Simulation summary

When Zr2Sb2S7(010) [Imm2, orthorhombic] (top layer S, then Sb and 2 S) is calculated with r²SCAN+rVV10, the specific surface energy is 0.27 J/m^2. When VCoAs [Pnma] is calculated with r2SCAN meta-GGA, the mean Bader atomic volume of vanadium is 10.3 Å3, the mean Bader atomic volume of cobalt is 11.7 Å3 and the mean Bader atomic volume of arsenic is 16.6 Å3. When YPd9Ga2 [P4/mmm] is calculated with r2SCAN meta-GGA, the electric field gradient (EFG) V_zz at yttrium nuclei is -0.45 ×10²¹ V/m², the electric field gradient asymmetry η at the yttrium nucleus is 0.00, the electric field gradient (EFG) V_zz at gallium nuclei is -0.56 ×10²¹ V/m², the electric field gradient asymmetry η at the gallium nucleus is 0.00, the absolute value of the nuclear quadrupole coupling constant of gallium is 2.31 MHz and the highest Ga NQR frequency is 1.15 MHz. We ran evGW0@r²SCAN on AlAgP2Se5S [P1, triclinic] and found that its calculated band gap is 2.55 eV. When Mg (10-10) (P6_3/mmc) on Cu3Al (001) (Pmmn) is calculated with r²SCAN+rVV10, the work of interfacial separation is 2.22 J/m^2, the smallest cross-interface atomic separation is 2.51 Å and the work function difference (Mg minus Cu3Al) is -1.14 eV. When HgCl [I4/mmm] is calculated with r²SCAN+rVV10, the heat of formation is -0.74 eV/atom. In experiments on it, the formation enthalpy is -0.6877 eV/atom (calomel, 298.15 K). We ran r²SCAN+rVV10 on the (041) facet of zirconium pentatelluride (ZrTe5) [Cmcm, orthorhombic] (top layer Te (out of 3 Te), then Te, Zr, Te, 3 Te, 2 Te (out of 3 Te) and Te) and found that its specific surface energy is 0.27 J/m^2. When Pt3Tm5 [P6_3/mcm, hexagonal] is calculated with r2SCAN meta-GGA, the mean Bader charge on thulium atoms is 1.37 e and the mean Bader charge on platinum atoms is -2.27 e.